{"formula": "ZnBe2Se3", "sg": "Cc", "xc": "derived from G₀W₀@HSE06", "ΔE_g (G₀W₀ − HSE06) [eV]": 0.86}